Task: estimate the rVV10 result for trigonal SnGeSi [P3m1, #156].
Answer: unit cell volume 326.9 Å³ and number of formula units Z 4

Q: What does PBE+U give for monoclinic MnCaGeO5 [C2/c, #15]?
A: The volume of the conventional unit cell (32 atoms) is 382.1 Å³.

Task: estimate the PBE result for α-quartz silica.
Answer: volume of the unit cell (Z = 3) 117.1 Å³

Task: estimate the r2SCAN result for tetragonal Zn3Pt4Ta [P4/mmm, #123].
Answer: unit cell volume 117.4 Å³ and number of formula units Z 1

Q: What does PBEsol+U give for trigonal PtNa2O2 [P-3m1, #164]?
A: The unit cell volume is 80.93 Å³ and the number of formula units Z is 1.

Task: estimate the r2SCAN+rVV10 result for cubic Sn3PbTe4 [Pm-3m, #221].
Answer: unit cell volume 259.0 Å³ and number of formula units Z 1

Q: What does SevenNet-0 (machine-learned potential) give for tetragonal Zn3Rh2Ni [P4/mmm, #123]?
A: The volume of the unit cell (6 atoms) is 80.75 Å³.

Task: estimate the PET-OMat-S (machine-learned potential) result for cubic CrPbO3 [Pm-3m, #221] (remark: not the ground state).
Answer: volume of the conventional unit cell 59.54 Å³ and number of atoms in the cell 5